First-principles data

[r²SCAN shifted to the HSE06 gap with spin–orbit coupling] Tl2BiAuBr6 (space group P1): refractive index at long wavelengths = 2.30, electronic permittivity = 5.30, refractive index at 589 nm = 2.49, birefringence at long wavelengths = 0.130, birefringence at 589 nm = 0.157, Abbe number = 7.5
[r²SCAN shifted to the HSE06 gap] Pr2MoTe4O14 (space group P-1): refractive index at long wavelengths = 2.01, electronic permittivity = 4.03, refractive index at 589 nm = 2.06, birefringence at long wavelengths = 0.092, birefringence at 589 nm = 0.100, Abbe number = 27
[r²SCAN shifted to the HSE06 gap with spin–orbit coupling] Li2Sr3Mg2Bi4 (space group P-3m1): refractive index at long wavelengths = 3.34, electronic permittivity = 11.2, refractive index at 589 nm = 4.24, birefringence at long wavelengths = 0.177, birefringence at 589 nm = 0.378, onset of direct absorption at 1 per μm = 0.76 eV
[r²SCAN shifted to the HSE06 gap] Rb2ThSi3O9 (space group P63/m): refractive index at long wavelengths = 1.61, electronic permittivity = 2.59, refractive index at 589 nm = 1.62, birefringence at long wavelengths = 0.018, birefringence at 589 nm = 0.020, Abbe number = 66
[r²SCAN shifted to the HSE06 gap] TlAg2ScF6 (space group R-3): refractive index at long wavelengths = 1.67, electronic permittivity = 2.80, refractive index at 589 nm = 1.70, birefringence at long wavelengths = 0.007, birefringence at 589 nm = 0.007, Abbe number = 39
[r²SCAN shifted to the HSE06 gap] Ba5Re3O15Cl (space group P6_3cm): refractive index at long wavelengths = 2.00, electronic permittivity = 4.01, refractive index at 589 nm = 2.06, birefringence at long wavelengths = 0.072, birefringence at 589 nm = 0.086, Abbe number = 25
[r²SCAN+rVV10 shifted to the HSE06 gap] RbGdCl4 (space group P2/c): refractive index at long wavelengths = 1.62, electronic permittivity = 2.63, refractive index at 589 nm = 1.64, birefringence at long wavelengths = 0.037, birefringence at 589 nm = 0.040, Abbe number = 55
[r²SCAN+rVV10 shifted to the HSE06 gap] C12H9BrCl3NO (space group P-1): refractive index at long wavelengths = 1.80, electronic permittivity = 3.23, refractive index at 589 nm = 1.84, birefringence at long wavelengths = 0.233, birefringence at 589 nm = 0.261, Abbe number = 22
[r²SCAN+rVV10 shifted to the HSE06 gap] C14H18Br4GeN2 (space group C2/m): refractive index at long wavelengths = 1.84, electronic permittivity = 3.37, refractive index at 589 nm = 1.89, birefringence at long wavelengths = 0.179, birefringence at 589 nm = 0.193, Abbe number = 22
[r²SCAN+rVV10 shifted to the HSE06 gap] RuBi4Cl2 (space group I4/m): refractive index at long wavelengths = 3.37, electronic permittivity = 11.4, refractive index at 589 nm = 4.06, birefringence at long wavelengths = 0.147, birefringence at 589 nm = 0.291, onset of direct absorption at 1 per μm = 1.42 eV
[r²SCAN+rVV10 shifted to the HSE06 gap] K2Y2TiS6 (space group C2/m): refractive index at long wavelengths = 2.34, electronic permittivity = 5.46, refractive index at 589 nm = 2.60, birefringence at long wavelengths = 0.229, birefringence at 589 nm = 0.395, onset of direct absorption at 1 per μm = 2.52 eV
[r²SCAN shifted to the HSE06 gap] CsTlTiF6 (space group P312): refractive index at long wavelengths = 1.55, electronic permittivity = 2.41, refractive index at 589 nm = 1.58, birefringence at long wavelengths = 0.034, birefringence at 589 nm = 0.038, Abbe number = 36